First-principles data

formula & space group & case & theory & E$_{vac}$ − E$_{CBM}$ [eV] \\
\hline
ZnGeAsP & Cc, monoclinic & (010) facet, terminated by ZnGeAsP over ZnGeAsP, from the bulk band edges & hybrid DFT (HSE06) & 3.79 \\
UH12C8O6 & P-1 & (011) surface, ending in H over C and 2 H, from the bulk band edges & r2SCAN+rVV10 & 4.39 \\
ordered Ba$_{0.25}$Sr$_{0.75}$S & P4/mmm, tetragonal & (001) facet, terminated by BaS over SrS, from the bulk band edges & hybrid DFT (HSE06) & 1.27 \\
Ag$_2$CuFeF$_7$ & C2/c, monoclinic & (11$\bar{1}$) facet, terminated by 2 F over F, from the bulk band edges & r2SCAN+U & 5.29 \\